## Li4Mg2GaAl in P-4m2
DFT-r2SCAN results
conventional cell volume (8 atoms): 140.7 Å³

## YZnAsS in R-3m
r2SCAN+D3(BJ) results
conventional cell volume (hexagonal axes, Z = 6): 517.9 Å³

## Cu9O8(O2) in P21/c
r2SCAN+U+rVV10 results
conventional cell volume: 388.4 Å³
number of atoms in the cell: 38

## ScAuCd in P4/mmm
DFT-PBEsol results
conventional cell volume: 114.2 Å³
number of atoms in the cell: 6

## 1T-Gd2CCl2
r2SCAN+rVV10 results
conventional cell volume: 112.2 Å³
number of formula units Z: 1

## Sr2Cu2CoO2S2 in I4/mmm
DFT-PBEsol results
conventional cell volume: 268.1 Å³
number of formula units Z: 2
volume per atom: 14.89 Å³

## Ba2Y2Sc6In4O3 in I4/mmm
DFT-r2SCAN results
conventional cell volume: 773.2 Å³
number of atoms in the cell: 34

## Sc3GaN4 in Pmmn
PET-OMAD-S (machine-learned potential) results
conventional cell volume: 171.4 Å³
number of formula units Z: 2

## triiron tetraoxide in P41
r2SCAN+U results
conventional cell volume (Z = 4): 300.7 Å³
volume per atom: 10.74 Å³

## YScPd4Al2 in P-6m2
DFT-r2SCAN results
conventional cell volume: 142.7 Å³
number of formula units Z: 1

## Si3Ge2Sn in P3m1
PET-OMat-S (machine-learned potential) results
conventional cell volume (Z = 1): 142.9 Å³
volume per atom: 23.82 Å³

## Mn5Si2Al in I4/mmm
MACE-MPA-0 (machine-learned potential) results
conventional cell volume (16 atoms): 181.0 Å³

## TaWN in P4/nmm
PET-OMAD-S (machine-learned potential) results
conventional cell volume: 73.62 Å³
number of formula units Z: 2

## Pd3Zn in Fm-3m
PET-OMat-S (machine-learned potential) results
conventional cell volume: 241.5 Å³
number of formula units Z: 4

## Y6AlTe5 in C2/m
r2SCAN+rVV10 results
conventional cell volume: 694.6 Å³
number of atoms in the cell: 24

## zinc-blende gallium monoarsenide in F-43m
MACE-MPA-0 (machine-learned potential) results
conventional cell volume: 189.0 Å³
number of formula units Z: 4

## Al2AsSb in P3m1
DFT (LDA) results
conventional cell volume: 101.1 Å³
number of atoms in the cell: 4

## InAl3P4 in P-4m2
PET-OMat-S (machine-learned potential) results
conventional cell volume: 177.0 Å³
number of atoms in the cell: 8

## CaAg2Zn2 in I4/mmm
DFT-r2SCAN results
conventional cell volume: 199.9 Å³
number of formula units Z: 2

## beryllium monosulfide in P4/nmm
rev-vdW-DF2 results
conventional cell volume: 63.07 Å³
number of atoms in the cell: 4

## Hf3Zr3In8 in Amm2
DFT-r2SCAN results
conventional cell volume: 658.9 Å³
number of formula units Z: 2

## Ni2S2ClI in Pmm2
vdW-DF-C09 results
conventional cell volume: 119.8 Å³
number of formula units Z: 1

## In3TeSeS in Cm
PBE+D3(BJ) results
conventional cell volume (24 atoms): 736.6 Å³
volume per atom: 30.69 Å³

## Ag3Cu3Sn2 in Pmm2
DFT-PBE results
conventional cell volume: 137.2 Å³
number of atoms in the cell: 8